Simulation summary

Mg on Cu's site in Cu3Ga3Te4Se2 (C2) (site 4c at 0.04 0 0.29) was studied in r2SCAN+rVV10 with HSE06 band edges, where its donor level (0/+1) above Ev equals 1.30 eV and its donor ionization energy (0/+1) equals 0.01 eV.
Within r2SCAN with HSE06 band edges, a strontium-on-tin antisite in SnSr6O8 (Fm-3m, No. 225) is found to have a double acceptor level (−2/−1) above Ev of 1.70 eV and a double acceptor level (−2/−1) below Ec of 2.26 eV.
Within r2SCAN with HSE06 band edges, interstitial Cu in B (Pnnm) is found to have a donor level (0/+1) above Ev of 2.17 eV and a donor ionization energy (0/+1) of 0.04 eV.
Within DFT-HSE06, Mg on Ga's site in luzonite-type InGa3P4 (P-43m) is found to have an acceptor ionization energy (−1/0) of 0.06 eV and an acceptor level (−1/0) below Ec of 1.99 eV.
Sr vacancy in Sr14Nb6O29 (P1) (site 1a at 0.62 0.88 0.24) was studied in r2SCAN with HSE06 band edges (remark: The perfect crystal gains by a distortion that a defect or a carrier set off in another calculation, so it is probably unstable at 0 K, and these numbers are for the undistorted form), where its double donor level (+1/+2) above Ev equals 0.25 eV, its double donor level (+1/+2) below Ec equals 4.56 eV, its donor level (0/+1) above Ev equals 0.54 eV, its donor ionization energy (0/+1) equals 4.28 eV, its double acceptor level (−2/−1) above Ev equals 1.38 eV and its double acceptor level (−2/−1) below Ec equals 3.43 eV.
A potassium interstitial in a-N0.5714Si0.4286 (mean value for the sites sampled) was studied in DFT-HSE06 (remark: this method failed its lab check in oxides; a learned potential made the glass; the carrier often lies away from the defect), where its donor level (0/+1) above Ev equals 2.70 eV and its donor ionization energy (0/+1) equals 1.51 eV.
A scandium vacancy in ScGeSbO6 (P4_2nm, No. 102) was studied in r2SCAN with HSE06 band edges, where its triple acceptor level (−3/−2) above Ev equals 1.72 eV and its triple acceptor level (−3/−2) below Ec equals 2.07 eV.
Within r2SCAN+rVV10 with HSE06 band edges, a rubidium vacancy in ScYRb2Te4 (P2/m, No. 10) (on the 1a site, fractional coordinates 0, 0, 0) (remark: further charges may be stable) is found to have an acceptor ionization energy (−1/0) of 0.10 eV and an acceptor level (−1/0) below Ec of 1.66 eV.
The magnesium–fluorine complex (Mg_Si–F_i) in quartz (SiO2) (P3_221, No. 154) was studied in DFT-HSE06 (remark: Mg_Si–F_i(+1) can rearrange into a lower defect; the host may rearrange around Mg_Si–F_i(+1); Mg_Si–F_i(0) can rearrange into a lower defect; Mg_Si–F_i can rearrange into a lower defect), where its donor level (0/+1) above Ev equals 1.33 eV and its donor ionization energy (0/+1) equals 6.46 eV.
Within DFT-r2SCAN, the silicon–titanium complex (Si_Hf–Ti_Hf) in monoclinic HfO2 (P2_1/c, No. 14) is found to have a donor level (0/+1) above Ev of 0.20 eV, an acceptor ionization energy (−1/0) of 3.30 eV and a double acceptor level (−2/−1) above Ev of 4.02 eV.
An oxygen vacancy in ordered Ga0.5Al1.5O3 (R-3, No. 148) (frac. coords [0.0, 0.31, 0.13], Wyckoff symbol 18f) was studied in DFT-HSE06 (remark: further charges may be stable), where its double donor level (+1/+2) above Ev equals 3.61 eV, its double donor level (+1/+2) below Ec equals 3.27 eV, its donor level (0/+1) above Ev equals 3.96 eV and its donor ionization energy (0/+1) equals 2.92 eV.
Carbon incorporated on the phosphorus sublattice in 2-MnP4 (Wyckoff position 2i (0.4, 0.3, 0.96)) was studied in r2SCAN with HSE06 band edges, where its acceptor ionization energy (−1/0) equals 0.03 eV and its acceptor level (−1/0) below Ec equals 1.50 eV.
An oxygen vacancy in UO3 (Pm-3m, No. 221) was studied in r2SCAN with HSE06 band edges (remark: further charges may be stable; The perfect crystal gains by a distortion that a defect or a carrier set off in another calculation, so it is probably unstable at 0 K, and these numbers are for the undistorted form), where its double donor level (+1/+2) above Ev equals 1.89 eV, its double donor level (+1/+2) below Ec equals 1.35 eV, its donor level (0/+1) above Ev equals 2.60 eV and its donor ionization energy (0/+1) equals 0.64 eV.
A hydrogen interstitial in YOF (P2_1/c, No. 14) was studied in r2SCAN with HSE06 band edges, where its transition level (−1/+1) above Ev equals 3.77 eV and its transition level (−1/+1) below Ec equals 2.89 eV.
Within DD-RSH-CAM, a copper vacancy in CuYTeS (P2_1/c, No. 14) is found to have an acceptor ionization energy (−1/0) of 0.01 eV and an acceptor level (−1/0) below Ec of 1.16 eV.
Ruthenium incorporated on the silicon sublattice in sinoite (Si2ON2) was studied in r2SCAN with HSE06 band edges, where its double acceptor level (−2/−1) above Ev equals 5.09 eV, its double acceptor level (−2/−1) below Ec equals 1.52 eV, its triple acceptor level (−3/−2) above Ev equals 5.17 eV, its triple acceptor level (−3/−2) below Ec equals 1.44 eV, its transition level (−4/−3) above Ev equals 6.36 eV and its transition level (−4/−3) below Ec equals 0.25 eV.
Within DFT-HSE06, strontium incorporated on the silver sublattice in stannite SnCdAg2S4 is found to have a donor level (0/+1) above Ev of 1.29 eV and a donor ionization energy (0/+1) of 0.02 eV.
Within DFT-HSE06, a fluorine vacancy in SnF4 (I4/mmm, No. 139) (site multiplicity 4, Wyckoff letter e, coordinates 0 0 0.25) is found to have a donor level (0/+1) above Ev of 4.43 eV, a donor ionization energy (0/+1) of 1.24 eV, an acceptor ionization energy (−1/0) of 4.58 eV and an acceptor level (−1/0) below Ec of 1.09 eV.
Aluminum incorporated on the zinc sublattice in ordered ZnSe0.25S0.75 (R3m, No. 160) (on the 3a site, fractional coordinates 0, 0, 0) was studied in DFT-HSE06, where its donor level (0/+1) above Ev equals 2.69 eV and its donor ionization energy (0/+1) equals 0.03 eV.
Within r2SCAN with HSE06 band edges, Cr on As's site in SrAgAsO4 (Cmcm) is found to have a donor level (0/+1) above Ev of 1.85 eV, a donor ionization energy (0/+1) of 1.27 eV, an acceptor ionization energy (−1/0) of 2.75 eV and an acceptor level (−1/0) below Ec of 0.37 eV.
Within DFT-HSE06, a selenium interstitial in guanajuatite (Bi2Se3) (remark: further charges may be stable) is found to have a transition level (+2/+4) above Ev of 0.27 eV, a transition level (+2/+4) below Ec of 1.26 eV, a transition level (0/+2) above Ev of 0.72 eV, a transition level (0/+2) below Ec of 0.81 eV, a transition level (−2/0) above Ev of 1.34 eV and a transition level (−2/0) below Ec of 0.19 eV.
Within r2SCAN with HSE06 band edges, barium incorporated on the rubidium sublattice in ThRb2F6 (P-62m, No. 189) (remark: further charges may be stable) is found to have a donor level (0/+1) above Ev of 7.01 eV and a donor ionization energy (0/+1) of 1.71 eV.
Within r2SCAN with HSE06 band edges, vanadium incorporated on the silver sublattice in Ag4Rb2S3 (C2/m, No. 12) (Wyckoff position 4i (0.48, 0, 0.87)) (remark: further charges may be stable) is found to have a triple donor level (+2/+3) above Ev of 0.01 eV and a triple donor level (+2/+3) below Ec of 0.93 eV.
Within r2SCAN+rVV10 with HSE06 band edges, Nb on Th's site in ThCl4 (I41/amd) (remark: further charges may be stable) is found to have a donor level (0/+1) above Ev of 2.10 eV, a donor ionization energy (0/+1) of 3.22 eV, an acceptor ionization energy (−1/0) of 2.91 eV, an acceptor level (−1/0) below Ec of 2.40 eV, a double acceptor level (−2/−1) above Ev of 4.11 eV and a double acceptor level (−2/−1) below Ec of 1.21 eV.
Iodine incorporated on the selenium sublattice in SrTeSe2 (Pm, No. 6) (2c (-0.01, 0.25, 0.65)) was studied in DD-RSH-CAM, where its donor level (0/+1) above Ev equals 0.97 eV and its donor ionization energy (0/+1) equals 0.00 eV.
Within DFT-HSE06, aluminum incorporated on the zirconium sublattice in ordered Hf0.75Zr0.25O2 (P1, No. 1) is found to have a transition level (−1/+1) above Ev of 1.26 eV and a transition level (−1/+1) below Ec of 4.52 eV.
Dysprosium incorporated on the cadmium sublattice in ordered Cd0.5Zn0.5Se (P-4m2, No. 115) was studied in r2SCAN+rVV10 with HSE06 band edges (remark: 4f levels left out), where its donor level (0/+1) above Ev equals 1.82 eV and its donor ionization energy (0/+1) equals 0.02 eV.
Within DFT-HSE06, a tin-on-silver antisite in SnAg2Se3 (Imm2, No. 44) is found to have a donor level (0/+1) above Ev of 0.05 eV and a donor ionization energy (0/+1) of 0.06 eV.
Nitrogen incorporated on the oxygen sublattice in Nb2ZrZnO8 (P2, No. 3) (site multiplicity 2, Wyckoff letter e, coordinates 0.28 0.8 0.81) was studied in DD-RSH-CAM (remark: further charges may be stable), where its transition level (+1/+3) above Ev equals 2.52 eV, its transition level (+1/+3) below Ec equals 3.30 eV, its donor level (0/+1) above Ev equals 2.65 eV, its donor ionization energy (0/+1) equals 3.17 eV, its acceptor ionization energy (−1/0) equals 2.77 eV and its acceptor level (−1/0) below Ec equals 3.05 eV.
Within r2SCAN with HSE06 band edges, oxygen incorporated on the fluorine sublattice in NiSrF6 (R-3m, No. 166) is found to have a donor level (0/+1) above Ev of 1.11 eV and a donor ionization energy (0/+1) of 2.82 eV.
Magnesium incorporated on the yttrium sublattice in GaY3S6 (Cmc2_1, No. 36) (Wyck. 8b, frac. coords. 0.18 0.4 0.09) was studied in DFT-HSE06, where its transition level (−1/+1) above Ev equals 1.10 eV and its transition level (−1/+1) below Ec equals 1.99 eV.
Lanthanum incorporated on the calcium sublattice in Ca4GeP4 (P4_2/nmc, No. 137) was studied in DFT-HSE06 (remark: further charges may be stable), where its donor level (0/+1) above Ev equals 0.78 eV and its donor ionization energy (0/+1) equals 0.03 eV.